Cu3PSe4 (Pmn21) by DFT-PBE => total magnetic moment per formula unit 0.00 μB
cubic Mn3GaC (Pm-3m) by DFT-r2SCAN => net magnetic moment 0.00 μB per formula unit
triclinic Ca7AgPd8Te8O48 (P-1) by r2SCANh (remark: the magnetic order is undecided) => net magnetic moment 1.00 μB per formula unit
SiO2 (R-3m) by DFT-r2SCAN => total magnetic moment per formula unit 0.00 μB
monoclinic Mg2Ge3O8 (C2/m) by r2SCANh => total magnetic moment per formula unit 0.00 μB
antiperovskite manganese copper nitride by DFT-r2SCAN (remark: the magnetic order is undecided) => magnetic moment per formula unit 10.69 μB
monoclinic MoBO3 (C2/c) by r2SCAN+U => net magnetic moment 0.00 μB per formula unit
cubic Co2VGe (Fm-3m) by DFT-r2SCAN => magnetic moment 3.0 μB/formula unit
tetragonal La2FeTe4 (I-4m2) by r2SCAN+rVV10 => net moment 0.00 μB/formula unit
rhombohedral Ti3As2S6 (R-3m) by DFT-r2SCAN => net magnetic moment 0.00 μB per formula unit
orthorhombic MgIn3SiAs4P (C222) by DFT-r2SCAN => net moment per formula unit 0.00 μB
monoclinic Na4MgSi2Se6 (C2) by DFT-r2SCAN => total spin moment 0.00 μB/formula unit